Computed values

Within PBE, NbVCl6 [Fdd2] is found to have a total magnetic moment of 4.0 μB per formula unit.
Within HISS, Fe6SnSi [P4/mmm] is found to have a magnetic moment of 17.02 μB per formula unit.